When Hf3Cu2Ga4 (C2/m) is calculated with DFT-r2SCAN, the average QTAIM charge of Hf is 1.42 e, the average QTAIM charge of Cu is -0.69 e and the average QTAIM charge of Ga is -0.71 e.

We ran r²SCAN+rVV10 on Bi2VSe4 (#12) and found that its ΔEf is -0.59 eV/atom.

We ran r²SCAN+rVV10 on (C8H14N2)Br2 (#2) (remark: without LO-TO splitting) and found that its maximum zone-center phonon frequency (no LO-TO splitting) is 3191 cm⁻¹.

We ran r²SCAN+U shifted to the HSE06 gap on ZnFe3O(PO4)3 (#11) and found that its long-wavelength refractive index is 1.85, its optical dielectric constant is 3.41, its RI at 589 nm is 1.90, its long-wavelength birefringence is 0.064, its birefringence at a wavelength of 589 nm is 0.075 and its reciprocal dispersive power is 20.

We ran DFT-r2SCAN on interstitial Zn in InIr2O6 (P21/m) (remark: may include the filling of a band) and found that its interstitial zinc binding energy is 0.64 eV and its voltage on addition of one Zn atom is 0.32 V.

We ran DFT-r2SCAN on VFe4Co (P4/mmm) and found that its max. atomic moment is 2.96 μ_B, its magnetic polarization J is 1.71 T and its abs((N_↑ − N_↓)/(N_↑ + N_↓)) at EF is 22 %.

We ran DFT-r2SCAN on Y3NS3 (#62) (temperature: 300 K) and found that its phonon thermal conductivity along the a axis is 2.5 W/mK, its κ_lat (b axis) is 5.5 W/mK and its c-axis lattice thermal conductivity is 1.9 W/mK.

We ran DFT-r2SCAN on MgAg4Au4 (#139) (remark: metallic, and in good metals electrons carry most of the heat) and found that its bulk/shear modulus ratio is 4.14, its longitudinal sound velocity vL is 3.43 km s⁻¹, its shear wave velocity is 1.46 km s⁻¹, its vm is 1.65 km s⁻¹, its TD is 190 K and its minimum lattice thermal conductivity is 0.53 W/mK.

When hole carriers in LiBeSb (#186) is calculated with HSE06+SOC, the S (300 K, doping 1e+18 cm⁻³) is 353 uV/K, the S (300 K, doping 1e+19 cm⁻³) is 182 uV/K and the S (300 K, doping 1e+20 cm⁻³) is 69 uV/K.

When niobium triselenide (NbSe3) (#11) is calculated with r²SCAN+rVV10, the Vzz(Nb) is 5.98 ×10²¹ V/m², the asymmetry parameter η of the Nb EFG tensor is 0.21, the magnitude of CQ(Nb) is 46.3 MHz and the highest Nb NQR frequency is 7.69 MHz.

We ran DFT-r2SCAN on Sr12MgZn5 (Immm) and found that its magnetic polarization J is 0.00 T and its P(EF) is -5 %.

When Sr4CoRe2O12 (R-3m) is calculated with DFT-HSE06, the optical dielectric constant is 4.67, the refractive index is 2.16, the Δn is 0.027, the electronic zero-frequency reflectivity R(0) is 0.135 and the high-frequency polarizability α∞ is 31.2 Å³ per formula unit.

When RbCeBeSe3 (#11) is calculated with r²SCAN+rVV10, the magnetic polarization J is 0.065 T.

When the Pt(100) [Fm-3m]/RbO(011) [Immm] interface is calculated with r²SCAN+rVV10 with HSE06 band edges (remark: this method failed a lab check: a barrier's change between two metals on one substrate), the electron barrier height is 2.68 eV and the hole barrier height is 0.817 eV.

When Mg5RhAu6 (#71) is calculated with DFT-r2SCAN, the second-order elastic constant C11 is 159 GPa, the second-order elastic constant C12 is 110 GPa, the second-order elastic constant C13 is 57.6 GPa, the second-order elastic constant C22 is 113 GPa, the second-order elastic constant C23 is 101 GPa and the second-order elastic constant C33 is 153 GPa.

When Na2HfMoO6 (#163) is calculated with DFT-r2SCAN, the cell volume per atom is 13.2 A^3/atom.

We ran DFT-PBEsol on Mg2GeO4 (Fd-3m) (-2% biaxial strain in the (001) plane) and found that its ε(0) is 8.3.

We ran DFT (LDA) on GaAl3P2Sb2 (#38) and found that its me* is 0.11 mₑ.

We ran DFT-HSE06 on Re3Fe7Ni2Pd2 (#99) (remark: doubtful: it includes the strain energy of another functional's geometry) and found that its ΔEf is 0.08 eV/atom.

When Ni3TiO5 (#166) is calculated with r²SCAN+U, the ΔEf is -1.91 eV/atom.

When C3H5ClN2Se (#14) is calculated with rVV10, the K0 is 12 GPa.

We ran DFT-r2SCAN on Cr3Mn3P2 (#5) and found that its second-order elastic constant C46 is -9.2 GPa.

When Ba4MgTa10O30 (#44) is calculated with DFT-r2SCAN, the Ta–O nearest-neighbor distance is 1.90 Å, the Mg–O nearest-neighbor distance is 2.13 Å and the Ba–O nearest-neighbor distance is 2.67 Å.

We ran r²SCAN+rVV10 with HSE06 band edges on H_i in wurtzite aluminum antimonide (at the allowed chemical potentials that minimize its formation energy) and found that its formation energy at the VBM for charge state +1 is 1.52 eV and its formation energy at the VBM for charge state -1 is 2.37 eV.

When MnNi3Ge2 (#11) (double counting: fixed, bands: pbesol, kelvin: 600) is calculated with PBEsol+DMFT at 600 K with a fixed double counting, the magnetic-ion contribution to the states at the poorer edge of the DMFT gap (0 if there is no gap or a wide band sets it) is 0.00 %.

We ran DFT-r2SCAN on YTi2Pt9 (#123) and found that its average Bader volume of Y is 12.1 Å^3, its average Bader volume of Ti is 8.8 Å^3 and its average Bader volume of Pt is 17.7 Å^3.

When Im-3m Nb(110) on P-3m1 MgI2(0001) is calculated with r²SCAN+rVV10 (remark: this method failed a lab check: work of separation), the work of separation W_sep is 0.360 J/m^2.

When ordered LaAs0.5Sb0.5 (#166) is calculated with DFT-HSE06, the cell volume per atom is 32.1 A^3/atom.

When α-zirconium nitride iodide (#59) is calculated with r²SCAN+SOC, the intrinsic conductivity normalised by the relaxation time τ at 900 K is 0.00061 ×10¹⁸ per Ω m s.

We ran DFT-r2SCAN on LaAmO4 (R-3m) and found that its Am–O nearest-neighbor distance is 2.14 Å and its La–O nearest-neighbor distance is 2.47 Å.

When Na5Pr4Si4O16F (#82) is calculated with DFT-HSE06 (remark: 4f levels left out), the theoretical band gap is 6.24 eV.

We ran DFT-r2SCAN on Sc4Cd3Al (#123) and found that its cell volume per atom is 21.2 A^3/atom.